DFT results

Task: estimate the r2SCAN shifted to the HSE06 gap result for monoclinic Tm5(BO3)2F9 (space group #15).
Answer: refractive index at 589 nm (nearly perpendicular to the bc plane) 1.66, refractive index at 589 nm (at 3° from c) 1.69 and refractive index at 589 nm (along b) 1.69

Task: estimate the Boltzmann equation in r2SCAN result for monoclinic LaGaSe2 (space group #6).
Answer: share of the lattice thermal conductivity that is tunnelling between modes at 300 K by the Boltzmann equation in r2SCAN 2.23 %, ratio of the best direction's lattice thermal conductivity to the worst's at 300 K by the Boltzmann equation in r2SCAN 1.26, lattice thermal conductivity in its worst direction at 300 K by the Boltzmann equation in r2SCAN 2.85 W/(m K), mean width of the phonons, as a share of their frequency, at 300 K by the Boltzmann equation in r2SCAN 1.67 % and mean lattice thermal conductivity at 300 K by the Boltzmann equation in r2SCAN 3.16 W/(m K)

Task: estimate the r2SCAN+rVV10 result for monoclinic CsCu2Mn3Te6 (space group #12).
Answer: nearest neighbours (Cu–Te) 2.56 Å, nearest neighbours (Cu–Mn) 2.65 Å, nearest neighbours (Mn–Te) 2.76 Å and nearest neighbours (Cs–Te) 3.82 Å

As measured, CoSb3 (Im-3) has a = 9.039 Å (skutterudite, 298 K).
Q: What does PBEsol give for CoSb3 skutterudite?
A: The lattice constant a is 8.987 Å.